Computed values

- NiIr₂La₂ (Immm): BLYP cell volume V (Z = 2) 223.6 Å³